Simulation summary

## Zr8Fe2Pd (#12)
r2SCAN results
shear modulus: 36.7 GPa
elastic modulus: 98.4 GPa
Poisson's ratio ν: 0.34
mass per unit volume: 7.12 g/cm^3
bulk modulus: 104 GPa
elastic anisotropy index Aᵁ: 0.30

## ZnMn2F6 (#136)
r2SCAN+U results
shear modulus: 31.7 GPa
elastic modulus: 86.2 GPa
Poisson's ratio ν: 0.36
mass per unit volume: 4.23 g/cm^3
bulk modulus: 101 GPa
elastic anisotropy index Aᵁ: 2.3

## LaMg10Ag2 (#69)
r2SCAN results
shear modulus: 26.8 GPa
elastic modulus: 67.5 GPa
Poisson's ratio ν: 0.26
mass per unit volume: 3.37 g/cm^3
bulk modulus: 46.6 GPa
elastic anisotropy index Aᵁ: 0.50

## Mn3Fe3Si2P (#189)
r2SCAN results
shear modulus: 109 GPa
elastic modulus: 272 GPa

## Ba3Si6O12N2 (#147)
r2SCAN results
shear modulus: 47 GPa
elastic modulus: 118 GPa

## Sr2Cu4AsP3 (#115)
r2SCAN results
shear modulus: 44.3 GPa
elastic modulus: 114 GPa
Poisson's ratio ν: 0.29
mass per unit volume: 5.76 g/cm^3
bulk modulus: 91.0 GPa
elastic anisotropy index Aᵁ: 0.45

## Ca4MgNb3N8 (#166)
r2SCAN results
shear modulus: 139 GPa
elastic modulus: 334 GPa
Poisson's ratio ν: 0.20
mass per unit volume: 4.91 g/cm^3
bulk modulus: 186 GPa
elastic anisotropy index Aᵁ: 0.02

## FeTa3S6 (#182)
r2SCAN results
shear modulus: 61 GPa
elastic modulus: 149 GPa

## Gd2Sn2O7 (Fd-3m)
r2SCAN results
shear modulus: 99 GPa
elastic modulus: 251 GPa

## LaPtF7 (#14)
r2SCAN results
shear modulus: 22.6 GPa
elastic modulus: 57.2 GPa
Poisson's ratio ν: 0.27
mass per unit volume: 5.46 g/cm^3
bulk modulus: 37.5 GPa
elastic anisotropy index Aᵁ: 3.8

## Ti4VSi3 (#140)
r2SCAN results
shear modulus: 94 GPa
elastic modulus: 236 GPa

## Hf2BC (#63)
r2SCAN results
shear modulus: 165 GPa
elastic modulus: 396 GPa
Poisson's ratio ν: 0.20
mass per unit volume: 12.3 g/cm^3
bulk modulus: 218 GPa
elastic anisotropy index Aᵁ: 0.12

## RbCrSnSe4 (#6)
r2SCAN+rVV10 results
shear modulus: 18.6 GPa
elastic modulus: 46.9 GPa
Poisson's ratio ν: 0.26
mass per unit volume: 4.70 g/cm^3
bulk modulus: 30.2 GPa
elastic anisotropy index Aᵁ: 2.3

## MnCuAl2 (#123)
r2SCAN results
shear modulus: 66 GPa

## Y3Pd4 (R-3)
r2SCAN results
shear modulus: 26.0 GPa
elastic modulus: 71.8 GPa
Poisson's ratio ν: 0.38
mass per unit volume: 7.98 g/cm^3
bulk modulus: 99.3 GPa
elastic anisotropy index Aᵁ: 0.39

## demicheleite-(Cl) (BiSCl)
r2SCAN+rVV10 results
shear modulus: 11.9 GPa
elastic modulus: 31.0 GPa
Poisson's ratio ν: 0.30
mass per unit volume: 5.95 g/cm^3
bulk modulus: 24.2 GPa
elastic anisotropy index Aᵁ: 2.5
experiment: density = 6.04 g/cm³ (298 K, X-ray)

## RbBi (#14)
r2SCAN+rVV10 results
shear modulus: 5.7 GPa
elastic modulus: 14.9 GPa
Poisson's ratio ν: 0.30
mass per unit volume: 5.60 g/cm^3
bulk modulus: 11.9 GPa
elastic anisotropy index Aᵁ: 1.4

## Ti5ZnAl2 (#139)
r2SCAN results
shear modulus: 56.9 GPa
elastic modulus: 141 GPa
Poisson's ratio ν: 0.24
mass per unit volume: 4.63 g/cm^3
bulk modulus: 87.3 GPa
elastic anisotropy index Aᵁ: 2.7

## Hf5Co4Zn (#123)
r2SCAN results
shear modulus: 77.7 GPa
elastic modulus: 198 GPa
Poisson's ratio ν: 0.27
mass per unit volume: 12.2 g/cm^3
bulk modulus: 144 GPa
elastic anisotropy index Aᵁ: 0.07

## Hf6N (P-31m)
r2SCAN results
shear modulus: 78.6 GPa
elastic modulus: 197 GPa
Poisson's ratio ν: 0.25
mass per unit volume: 13.1 g/cm^3
bulk modulus: 133 GPa
elastic anisotropy index Aᵁ: 0.03

## NbCo3 (R-3m)
r2SCAN results
shear modulus: 70.5 GPa
elastic modulus: 192 GPa
Poisson's ratio ν: 0.37
mass per unit volume: 9.43 g/cm^3
bulk modulus: 238 GPa
elastic anisotropy index Aᵁ: 3.3

## ZrTi7N8 (#225)
r2SCAN results
shear modulus: 190 GPa
elastic modulus: 468 GPa

## Sr3Pt4Si4 (#71)
r2SCAN results
shear modulus: 41.3 GPa
elastic modulus: 109 GPa
Poisson's ratio ν: 0.32
mass per unit volume: 8.42 g/cm^3
bulk modulus: 98.6 GPa
elastic anisotropy index Aᵁ: 0.34

## BeSiS3 (#122)
r2SCAN+rVV10 results
shear modulus: 44 GPa
elastic modulus: 107 GPa